Computed values

compound; space group; functional; volume of the unit cell (hexagonal axes, 24 atoms) [Å³]; volume per atom [Å³]
MnHfF6; R-3; DFT (r2SCAN); 411.8; 17.16